DFT results

We ran DFT (PBEsol) on InYPo2 (R-3m) and found that its unit-cell volume (hexagonal axes, 12 atoms) is 409.5 Å³. We ran DFT (r2SCAN) on Rb3PdH5 (P4/mbm) and found that its unit-cell volume (18 atoms) is 359.6 Å³. We ran DFT (PBEsol) on InGaNAs (Cm) and found that its unit-cell volume is 451.8 Å³ and its number of atoms in the cell is 24. When TaCo2Al (Fm-3m) is calculated with DFT (r2SCAN), the unit-cell volume is 207.5 Å³ and the number of atoms in the cell is 16.